Simulation summary

formula, symmetry, functional, volume of the unit cell (Z = 8) [Å³]
FrTlCl3, Fm-3m, DFT (PBEsol), 1355